DFT results

Mn4Ga11 (space group P-1) | DFT-r2SCAN | net moment 0.00 μB/formula unit
NiP (space group P21/c) | DFT-PBE | net moment 0.00 μB/formula unit
NaMnMoO5 (space group Cm) | r2SCAN+U (remark: the magnetic order is undecided) | net moment 4.0 μB/formula unit
Ta3N2 (space group P31m) | DFT-r2SCAN | net moment 0.00 μB/formula unit
Ti4Pt2C3 (space group R-3m) | DFT-r2SCAN | net moment 0.00 μB/formula unit
MoF3 (space group R-3c) | DFT-HSE06 | net moment 0.00 μB/formula unit
Sc3Cd2In (space group P-3m1) | r2SCAN+rVV10 (remark: the magnetic order is undecided) | net moment 0.00 μB/formula unit
FeNiF6 (space group R-3) | PBEsol+SOC (remark: other calculations of this phase find no net moment) | net moment 5.98 μB/formula unit
tetragonal Ba2YCu3O6 | r2SCAN+U | net moment 0.00 μB/formula unit
FeSn2 (space group I4/mcm) | DFT-PBE | net moment 0.00 μB/formula unit
V4O7F6 (space group R3) | r2SCAN+U | net moment 0.00 μB/formula unit
Tl2S (space group P31m) | r2SCAN+rVV10 | net moment 0.00 μB/formula unit
BaCu2O2 (space group C2/m) | DFT-r2SCAN | net moment 0.00 μB/formula unit
BaP3 (space group C2/m) | DFT-r2SCAN | net moment 0.00 μB/formula unit
Ca4S3 (space group R-3m) | rev-vdW-DF2 | net moment 0.00 μB/formula unit
Ti(NO3)4 (space group P21/c) | r2SCAN+rVV10 | net moment 0.00 μB/formula unit